PdTbSb₂ in #129 by DFT (r2SCAN) => ε″ (interband, 0.5 eV) 100, ε″ (interband, 0.75 eV) 48, ε″ (interband, 1 eV) 35, ε″ (interband, 1.25 eV) 25, ε″ (interband, 1.5 eV) 15, ε″ (interband, 2 eV) 9.0
Mg2SeS in I-42d, electrons by r2SCAN+SOC => Seebeck coefficient S at T = 600 K and doping concentration 1e+18 cm⁻³ -406 μV K⁻¹, Seebeck coefficient S at T = 600 K and doping concentration 1e+19 cm⁻³ -216 μV K⁻¹, Seebeck coefficient S at T = 600 K and doping concentration 1e+20 cm⁻³ -92 μV K⁻¹